With r2SCAN, we obtain for the Ca-Zn-Ga compound Ca$_{12}$Zn$_6$Ga (Im$\bar{3}$, no. 204) an energy above hull of 39 meV/atom, a cohesive energy of 2.12 eV/atom, a states at Fermi level of 0.47 per eV per atom, an unenhanced Sommerfeld coefficient of 21.1 mJ/(mol K²) and a density of 2.78 g/cm³.